Calculations on Cu3O2(AsO4) (Cmc2_1) with r²SCAN and HSE06 yield a position of the strongest infrared absorption band of 467 cm-1, an IR intensity of the most intense mode of 561 km/mol, a total infrared intensity of 4930 km/mol and a largest ωLO among the polar modes of 904 cm-1.

With r²SCAN, we obtain for BaCuSeF (P4/nmm) a position of the strongest infrared absorption band of 275 cm-1, an IR intensity of the most intense mode of 307 km/mol, a total infrared intensity of 909 km/mol and a largest ωLO among the polar modes of 355 cm-1.

With r²SCAN, we obtain for KBiP2S6 (P2_1) a position of the strongest infrared absorption band of 660 cm-1, an IR intensity of the most intense mode of 562 km/mol, a total infrared intensity of 3333 km/mol and a largest ωLO among the polar modes of 678 cm-1.

Calculations on NaLaSe2 (R-3m) with r²SCAN+rVV10 and r²SCAN yield a position of the strongest infrared absorption band of 137 cm-1, an IR intensity of the most intense mode of 666 km/mol, a total infrared intensity of 980 km/mol and a largest ωLO among the polar modes of 218 cm-1.

With r²SCAN, we obtain for ZnS (P3m1) a position of the strongest infrared absorption band of 274 cm-1, an IR intensity of the most intense mode of 291 km/mol, a total infrared intensity of 533 km/mol and a largest ωLO among the polar modes of 343 cm-1. Measurements on ZnS (zincblende, F-43m) find a zone-centre LO phonon of 352 cm⁻¹ (298 K).

With r²SCAN+U and HSE06, we obtain for SrTi3(BO3)4 (C2) a position of the strongest infrared absorption band of 1328 cm-1, an IR intensity of the most intense mode of 3613 km/mol, a total infrared intensity of 27125 km/mol and a largest ωLO among the polar modes of 1460 cm-1.

Calculations on paraelectric hexagonal YMnO3 with r²SCAN+U and HSE06 yield a position of the strongest infrared absorption band of 226 cm-1, an IR intensity of the most intense mode of 1899 km/mol, a total infrared intensity of 5015 km/mol and a largest ωLO among the polar modes of 780 cm-1.

Calculations on MoO2F2 (Pmc2_1) with r²SCAN+rVV10 and r²SCAN yield a position of the strongest infrared absorption band of 863 cm-1, an IR intensity of the most intense mode of 1348 km/mol, a total infrared intensity of 3727 km/mol and a largest ωLO among the polar modes of 1030 cm-1.

With r²SCAN, we obtain for ScP5 (P2_1/m) a position of the strongest infrared absorption band of 253 cm-1, an IR intensity of the most intense mode of 212 km/mol, a total infrared intensity of 794 km/mol and a largest ωLO among the polar modes of 488 cm-1.

With r²SCAN+rVV10 and r²SCAN, we obtain for CsNaTe (P4/nmm) a position of the strongest infrared absorption band of 145 cm-1, an IR intensity of the most intense mode of 142 km/mol, a total infrared intensity of 249 km/mol and a largest ωLO among the polar modes of 187 cm-1.

With r²SCAN+rVV10 and r²SCAN, we obtain for Zn2Sn2SbP3 (C2) a position of the strongest infrared absorption band of 314 cm-1, an IR intensity of the most intense mode of 550 km/mol, a total infrared intensity of 2116 km/mol and a largest ωLO among the polar modes of 347 cm-1.

Calculations on BiGeTe3 (P-31m) with r²SCAN+rVV10 and r²SCAN yield a position of the strongest infrared absorption band of 76 cm-1, an IR intensity of the most intense mode of 724 km/mol, a total infrared intensity of 1099 km/mol and a largest ωLO among the polar modes of 232 cm-1.

With r²SCAN+rVV10 and r²SCAN, we obtain for Mg2Cd3Se5 (I-4m2) a position of the strongest infrared absorption band of 280 cm-1, an IR intensity of the most intense mode of 726 km/mol, a total infrared intensity of 2059 km/mol and a largest ωLO among the polar modes of 320 cm-1.

Calculations on Ag2CdSnSe2S2 (C2) with r²SCAN+rVV10 and r²SCAN yield a position of the strongest infrared absorption band of 332 cm-1, an IR intensity of the most intense mode of 335 km/mol, a total infrared intensity of 1586 km/mol and a largest ωLO among the polar modes of 349 cm-1.

With r²SCAN, we obtain for Ga2Al2GeO8 (C2/m) a position of the strongest infrared absorption band of 425 cm-1, an IR intensity of the most intense mode of 1967 km/mol, a total infrared intensity of 9362 km/mol and a largest ωLO among the polar modes of 851 cm-1.

Calculations on FeInGaF6 (C2) with r²SCAN+U and HSE06 yield a position of the strongest infrared absorption band of 370 cm-1, an IR intensity of the most intense mode of 379 km/mol, a total infrared intensity of 2202 km/mol and a largest ωLO among the polar modes of 524 cm-1.

Calculations on Zn2SeS (P-4m2) with r²SCAN yield a position of the strongest infrared absorption band of 280 cm-1, an IR intensity of the most intense mode of 337 km/mol, a total infrared intensity of 921 km/mol and a largest ωLO among the polar modes of 321 cm-1.

Calculations on Si3As4 (P-43m) with r²SCAN yield a position of the strongest infrared absorption band of 329 cm-1, an IR intensity of the most intense mode of 714 km/mol, a total infrared intensity of 1169 km/mol and a largest ωLO among the polar modes of 436 cm-1.

Calculations on Na5NbO5 (C2/c) with r²SCAN yield a position of the strongest infrared absorption band of 601 cm-1, an IR intensity of the most intense mode of 1064 km/mol, a total infrared intensity of 5378 km/mol and a largest ωLO among the polar modes of 751 cm-1.

Calculations on SmCrS3 (Pnma) with r²SCAN and PBEsol+U yield a position of the strongest infrared absorption band of 247 cm-1, an IR intensity of the most intense mode of 427 km/mol, a total infrared intensity of 2192 km/mol and a largest ωLO among the polar modes of 385 cm-1.

With r²SCAN, we obtain for Na2SbF5 (P2_12_12_1) a position of the strongest infrared absorption band of 361 cm-1, an IR intensity of the most intense mode of 273 km/mol, a total infrared intensity of 1746 km/mol and a largest ωLO among the polar modes of 533 cm-1.

With r²SCAN and HSE06, we obtain for La13Gd3O24 (C2) a position of the strongest infrared absorption band of 295 cm-1, an IR intensity of the most intense mode of 4781 km/mol, a total infrared intensity of 36134 km/mol and a largest ωLO among the polar modes of 561 cm-1.

With r²SCAN, we obtain for Y3CuGeSe7 (P63) a position of the strongest infrared absorption band of 172 cm-1, an IR intensity of the most intense mode of 1371 km/mol, a total infrared intensity of 3237 km/mol and a largest ωLO among the polar modes of 303 cm-1.

Calculations on Ba3Rh(CN)3 (P6_3/m) with r²SCAN yield a position of the strongest infrared absorption band of 1722 cm-1, an IR intensity of the most intense mode of 8655 km/mol, a total infrared intensity of 11560 km/mol and a largest ωLO among the polar modes of 1768 cm-1.